We ran r²SCAN+rVV10 on bilayer Mn2Ga2S5 and found that its normal stiffness is 44.1 GPa/nm, its interlayer shear force constant per unit area is 12.3 GPa/nm and its vdW gap between facing atomic planes is 3.17 Å.
When GaSe (2L) is calculated with r²SCAN+rVV10, the normal stiffness is 40.5 GPa/nm, the interlayer shear force constant per unit area is 11.8 GPa/nm and the vdW gap between facing atomic planes is 3.30 Å.